Computed values

Q: What does r2SCAN give for γ′-Fe<sub>4</sub>N(110) surface in #221 (Fe<sub>2</sub>N-terminated, with 2 Fe beneath)?
A: The work function is 3.9 eV.